First-principles data

Compound	Symmetry	Functional	Result
RuCo3GeSi3	R3	PET-OMat-S (machine-learned potential)	conventional cell volume (hexagonal axes) 285.3 Å³; number of formula units Z 3
TaPt	P4/mmm, No. 123	MS2	conventional cell volume (Z = 1) 31.62 Å³
LuTlTe2	R-3m	PET-OMAD-S (machine-learned potential)	conventional cell volume (hexagonal axes, 12 atoms) 381.2 Å³; volume per atom 31.76 Å³
SrCuSi2	Cmcm, No. 63	r2SCAN meta-GGA	conventional cell volume (16 atoms) 306.4 Å³
Sc2Pd4PbGe	P4/mmm, No. 123	r2SCAN meta-GGA	conventional cell volume 137.0 Å³; number of atoms in the cell 8
BaSr2La	P4/mmm, No. 123	r2SCAN meta-GGA	conventional cell volume (Z = 1) 210.3 Å³
InAu2AsSe4	P1, No. 1	r2SCAN meta-GGA	conventional cell volume 230.0 Å³; number of atoms in the cell 8
Fe2PtNi9	Cmmm, No. 65	EAM (force field)	conventional cell volume 266.6 Å³; number of atoms in the cell 24; volume per atom 11.11 Å³